formula & symmetry & functional & result & observed \\
\hline
TlRbCsSb & No. 44 & r2SCAN+rVV10 shifted to the HSE06 gap & static refractive index n(0) 3.30; ion-clamped dielectric constant 10.9; optical constant n at 589 nm 2.74; long-wavelength refractive-index anisotropy 1.050; birefringence at a wavelength of 589 nm 1.490; optical absorption edge at 1 μm⁻¹ (direct transitions only) 0.96 eV & - \\
C11H12N4O3S & No. 2 & r2SCAN+rVV10 shifted to the HSE06 gap & static refractive index n(0) 1.82; ion-clamped dielectric constant 3.32; optical constant n at 589 nm 1.88; long-wavelength refractive-index anisotropy 0.410; birefringence at a wavelength of 589 nm 0.490; Abbe value 17 & - \\
cotunnite (PbCl2) & Pnma & r2SCAN shifted to the HSE06 gap + SOC & static refractive index n(0) 2.26; ion-clamped dielectric constant 5.09; optical constant n at 589 nm 2.37; long-wavelength refractive-index anisotropy 0.067; birefringence at a wavelength of 589 nm 0.079; Abbe value 15 & refractive index 2.2 (cotunnite, at 589 nm), electronic permittivity 4.5 (square of refractive index) \\
V2CrO6 & No. 5 & r2SCAN+U shifted to the HSE06 gap & static refractive index n(0) 2.20; ion-clamped dielectric constant 4.84; optical constant n at 589 nm 2.33; long-wavelength refractive-index anisotropy 0.113; birefringence at a wavelength of 589 nm 0.147; optical absorption edge at 1 μm⁻¹ (direct transitions only) 2.75 eV & - \\
FrRuS2 & Immm & r2SCAN+rVV10 shifted to the HSE06 gap & static refractive index n(0) 2.96; ion-clamped dielectric constant 8.75; optical constant n at 589 nm 2.81; long-wavelength refractive-index anisotropy 1.157; birefringence at a wavelength of 589 nm 1.695; optical absorption edge at 1 μm⁻¹ (direct transitions only) 1.19 eV & - \\
Hg2SBrCl & No. 12 & r2SCAN+rVV10 shifted to the HSE06 gap & static refractive index n(0) 2.24; ion-clamped dielectric constant 5.02; optical constant n at 589 nm 2.39; long-wavelength refractive-index anisotropy 0.241; birefringence at a wavelength of 589 nm 0.312; Abbe value 9.6 & - \\
TaCa3As3O & No. 62 & r2SCAN shifted to the HSE06 gap & static refractive index n(0) 2.78; ion-clamped dielectric constant 7.73; optical constant n at 589 nm 3.48; long-wavelength refractive-index anisotropy 0.402; birefringence at a wavelength of 589 nm 0.900; optical absorption edge at 1 μm⁻¹ (direct transitions only) 2.03 eV & - \\
Cs4Be3O5 & C2/c & r2SCAN shifted to the HSE06 gap & static refractive index n(0) 1.75; ion-clamped dielectric constant 3.07; optical constant n at 589 nm 1.78; long-wavelength refractive-index anisotropy 0.029; birefringence at a wavelength of 589 nm 0.035; Abbe value 40 & - \\